Calculated properties

Task: estimate the DFT-HSE06 result for substitutional niobium on the titanium site in ordered Hf₀.₅Ti₀.₅O₂ (P-1) (remark: further charges may be stable).
Answer: zero-phonon energy for hole capture at a centre of charge 0 3.89 eV, reorganization energy for hole capture by the q = 0 defect 0.89 eV, mean energy of the phonons coupled to hole capture by a centre of charge 0 84 meV, lower limit on the Huang–Rhys factor for hole capture by a center of charge 0 10.7, classical barrier ΔE_b for non-radiative hole capture in the 0 charge state 2.52 eV and free-to-bound emission peak (radiative hole capture, initial q = 0) 3.00 eV

Q: What does DFT-r2SCAN give for a neutral missing magnesium atom in Mg₂Co₂AgZn₅ (P4/mbm) (Mg-rich growth conditions)?
A: The unrelaxed defect formation energy is 1.71 eV and the net magnetic moment change Δμ is 1.4 μ_B.

Task: estimate the r2SCAN+rVV10 result for Cs₂Te₂ (Pbam).
Answer: E_f -1.10 eV/atom

Task: estimate the r2SCAN+rVV10 result for Y₆C₂N (C2/m).
Answer: mass per unit volume 4.76 g/cm³, decomposition energy (negative if stable) 21 meV/atom, cohesive energy (E_coh) 5.86 eV/atom and total density of states (TDOS) at E_F 0.54 per eV per atom